Calculated properties

DFT-r2SCAN run on Hf4O (Pm-3m, No. 221) finished: mean density of states in a window of roughly ±0.2 eV centred on E_F = 0.641 states/eV per atom, Hill shear modulus = 85.51 GPa, isotropic Young's modulus in the Voigt–Reuss–Hill (VRH) scheme = 214.6 GPa, elastic stiffness constant C11 = 226.3 GPa, elastic stiffness constant C12 = 105.9 GPa, elastic stiffness constant C44 = 108.2 GPa
DFT-r2SCAN run on BaMoN3 (C2/m) finished: bulk/shear modulus ratio = 3.26, P-wave velocity V_P = 5.30 km/s, v_t = 2.47 km/s, mean acoustic wave velocity = 2.79 km/s, T_D = 324 K, minimal lattice thermal conductivity (k_min) = 0.87 W/m-K
DFT-r2SCAN run on NiMnSe2 (P-3m1, No. 164) finished: valence band effective density of states N_v at 300 K = 1.4e+19 per cm³, splitting between the top valence band and the next same-spin band = 0.00 eV, splitting between the highest spin-up and highest spin-down valence states = 0.24 eV
DFT-r2SCAN run on Ca5Al2 (Ibam, No. 72) finished: Ca 3d partial density of states at the Fermi level per eV per Ca atom = 0.19, Al 3p partial density of states at the Fermi level per eV per Al atom = 0.58
DFT-r2SCAN run on Ca5Ir3O12 (P-62m, No. 189) finished: Ca RMS displacement per axis at 298 K = 0.076 Å, Ir RMS displacement per axis at 298 K = 0.055 Å, O RMS displacement per axis at 298 K = 0.075 Å
r²SCAN+rVV10 run on RbKHfS3 (C2/c) finished: principal component of the electric field gradient at the rubidium site = -3.19 ×10²¹ V/m², quadrupole asymmetry parameter for rubidium = 0.26, Rb quadrupolar coupling constant C_Q (absolute value) = 10.3 MHz, highest ν_NQR(Rb) = 5.20 MHz, principal component of the electric field gradient at the potassium site = 1.55 ×10²¹ V/m², quadrupole asymmetry parameter for potassium = 0.70
DFT-HSE06 run on V7Rh (I4/mmm, No. 139), Cr_V center (next to 1 Rh and 13 V), substitution level 1/28 finished: mean density of states in a window of roughly ±0.4 eV centred on E_F = 0.692 states/eV per atom
DFT-HSE06 run on NaLiRaSnTe4 (I-4, No. 82) finished: calculated band-gap energy = 1.7 eV
DFT-r2SCAN run on CsNa2Bi (Fm-3m), (110) surface, 5.7 Å film finished: calculated min. direct gap = 0.369 eV
DFT-r2SCAN run on K2Zn2Be2Si3O11 (Imma, No. 74) finished: conduction-band effective mass = 0.55 m0
DFT-r2SCAN run on CaCoGa6 (P4/mmm, No. 123) finished: ΔE_f = -0.3 eV per atom
r²SCAN with HSE06 band edges run on Os on H-terminated diamond(001) (remark: this method failed its lab check) finished: Schottky barrier Φ_n = 4.91 eV, Schottky barrier Φ_p = 0.39 eV
r²SCAN+rVV10 run on alpha-Sn (Fd-3m, No. 227) finished: bulk elastic modulus = 45 GPa; vs observed: bulk modulus = 42.5 GPa (semiconducting form)
DFT (LDA) run on NiSbAs (Pmn21, No. 31) finished: atomic volume = 18 A^3/atom
r²SCAN+rVV10 run on RbAuSiS3 (C2/m, No. 12) finished: closest Si–S contact distance = 2.10 Å, closest Au–S contact distance = 2.30 Å, closest Rb–S contact distance = 3.48 Å
r²SCAN+rVV10 run on I4/mmm Pt2Si(101) on Fm-3m HfO2(111) finished: shortest distance across the interface = 2.25 Å, interface dipole (ID) = 0.47 eV
r²SCAN with HSE06 band edges run on Ba2LaNbO6 (C2/m, No. 12), F_O center, Wyckoff site 4i, x = 0.27, y = 0, z = 0.2 (remark: further charges may be stable) finished: (0/+) charge transition level above the VBM = 4.22 eV
r²SCAN+rVV10 and r²SCAN run on MgCdTe2 (Cm) (remark: signs depend on the cell's orientation) finished: e11 coefficient = -0.12 C/m2, e12 coefficient = 0.06 C/m2, e13 coefficient = 0.07 C/m2, e15 coefficient = -0.05 C/m2, e24 coefficient = 0.11 C/m2, e26 coefficient = 0.05 C/m2
r²SCAN+rVV10 run on amorphous silicon-sulfur (29 at.% Si and 71 at.% S) (remark: a learned potential made the glass) finished: dielectric constant (electronic part) = 3.49, static permittivity ε_s = 4.41
DFT-PBEsol run on Ru4Pd5 (I4/mmm, No. 139) finished: lowest Γ-point phonon frequency excluding acoustic modes (imaginary reported as negative) = 113.6 cm^-1
r²SCAN, from the Fermi surface run on TiTa3C4 (Pm-3m, No. 221) finished: direction-averaged plasma frequency = 7.21 eV
DFT-r2SCAN run on TiNb3 (Fm-3m, No. 225) finished: ρ = 7.60 g/cm³
SevenNet-l3i5+D3(BJ) (machine-learned potential) run on BaSbAsO6 (P312, No. 149), pressurized to 16 GPa finished: lowest Γ-point phonon frequency excluding acoustic modes (imaginary reported as negative) = 89.87 cm^-1
DFT-r2SCAN run on Ca3Ag2Zn (Cmmm, No. 65) finished: EPC constant λ = 0.424, electronic mean free path ℓ at 300 K = 7.494 nm
PBEsol + SOC run on RhPtZn2 (Fm-3m) finished: electrical resistivity at 300 K = 4 μΩ·cm
DFT-HSE06 run on HfZrO4 (Pc), La on Hf's site next to Ti on Hf's site, an ordered alloy (remark: the host may rearrange around La_Hf–Ti_Hf(+1)) finished: (0/+) charge transition level above the VBM = 0.60 eV, (0/+) charge transition level below the CBM = 4.98 eV
r²SCAN+rVV10 shifted to the HSE06 gap run on Zn4MnTe5 (Cm) finished: calculated optical absorption onset relative to E_g = 0.05 eV, direct absorption edge (α = 10 μm⁻¹) = 3.14 eV, direct-transition absorption coefficient α(589 nm) = 0.00 per μm, ideal PCE at 0.5 μm absorber thickness (direct transitions only) = 11.7 %
DFT-r2SCAN run on Fe2Ni3Rh3 (Pmmm, No. 47) finished: elastic modulus c44 = 145 GPa, elastic modulus c55 = 155 GPa, elastic modulus c66 = 131 GPa
r²SCAN+rVV10 run on L10 NiPt (P4/mmm, No. 123) finished: plasma frequency anisotropy ω_p,mid/ω_p,max along the principal axes = 1, flat-surface solar absorptance = 27 %, luminous transmittance in daylight (10 nm film) = 19 %, LSPR quality factor −ε′/ε″ (λ = 633 nm) = 0.73, R at 633 nm = 72 %, reflectivity difference ΔR between polarisations at λ = 633 nm = 3 points
r²SCAN+rVV10 run on SrMnO3 (110) (Pm-3m)/CsH (110) (Fm-3m) finished: shortest distance across the interface = 1.66 Å
r²SCAN+rVV10 run on AuIn2Te (Pmn21) finished: optical dielectric constant (real part, 633 nm) = -0.25, absorptive part ε_2 of the complex permittivity for 633 nm light = 23
DFT-r2SCAN run on K2HgZnF6 (Fm-3m) finished: m_e* (DOS) = 0.48 m0, effective conduction band density of states (300 K) = 8.3e+18 per cm³, hole effective mass m_p* = 1.1 m0, m_h* (DOS) = 7.1 m0, valence band effective density of states N_v at 300 K = 4.8e+20 per cm³, energy separation between the two highest valence bands = 0.00 eV